{"compound": "RbN3", "space_group": "P4/mmm", "system": "at 8 GPa", "method": "DFT-LDA", "mean electron mass [electron masses]": 0.55}